At the r2SCAN level, Mg₃SiO₄F₂ (space group Pnma, no. 62) (600 K) shows a frequency below which heat is carried (50%) of 101 cm-1 and a frequency below which heat is carried (90%) of 237 cm-1. At the r2SCAN level, indium aluminum oxide (In₃AlO₆) (space group R3̄, no. 148) shows a mean longitudinal polar phonon of 75 meV. According to r2SCAN+rVV10, the FePt(100) (P4/mmm)/InGa₃N₄(010) (Cm) [wurtzite (11-20)] interface (remark: this method failed a lab check: work of separation) has a work of separation of 2.54 J/m². At the r2SCAN+rVV10 level, AgTcO₄F (space group P1̄, no. 2) shows an energy above hull of 95 meV/atom, a cohesive energy of 4.37 eV/atom and a density of 5.15 g/cm³. At the r2SCAN+rVV10 with HSE06 band edges level, BaPdS₂(110) (Cmcm)/ZnO(0001)A (P6₃mc) shows a valence offset (film less substrate) of 1.69 eV and a conduction offset (film less substrate) of 0.375 eV. At the DD-RSH-CAM level, RbKMg2P2 (space group P4mm) shows a calculated smallest direct gap of 2.628 eV. At the r2SCAN level, Sr₃SeO₆ (space group Cc, no. 9) shows an energy above hull of 0.0 meV/atom, a cohesive energy of 4.81 eV/atom and a density of 5.40 g/cm³. According to r2SCAN, Sr₂EuTeO₆ (space group P2₁/c, no. 14) has a states at the Fermi level of 0.10 per eV per atom. According to r2SCAN with HSE06 band edges, a nitrogen-on-selenium substitution (NSe) in Mg₂SeS (space group R3̄m, no. 166) (growth conditions giving the lowest defect formation energy) (remark: further charges may be stable) has a formation energy with Fermi level in mid gap of 0.92 eV. According to r2SCAN+U, CoP₂O₇ (space group P2₁, no. 4) has a mean Bader charge (Co) of 1.91 e, a mean Bader charge (P) of 3.89 e and a mean Bader charge (O) of -1.38 e. According to r2SCAN with HSE06's shift, amorphous B35C28N25H12 at 3.049 g/cm³ (remark: a learned potential made the glass; this method failed a lab check: refractive index) has a refractive index at 633 nm of 2.661. According to AMSET (on r2SCAN's bands), ScGaO3 (space group P63cm) has a mobility of electrons in the photodiode of 153.7 cm²/(V s) and a mobility of holes in the photodiode of 12.4 cm²/(V s).